Computed values

Calculations on Ba on Hf's site next to S on O's site in monoclinic HfO2 (P21/c) with PBE0 yield an Eb for (Ba_Hf-S_O)^× formed from Ba_Hf′′ + S_O^•• (positive if bound) of 2.13 eV and an Eb for (Ba_Hf-S_O)′′ formed from Ba_Hf′′ + S_O^× (positive if bound) of 0.66 eV.

Calculations on the vacancy-lanthanum pair (V_O–La_Al) in alpha-alumina with r²SCAN (remark: a lower state of La_Al–v_O(+3) may be missing) yield an Eb for (La_Al-V_O)^••• formed from La_Al^• + V_O^•• (positive if bound) of 2.01 eV.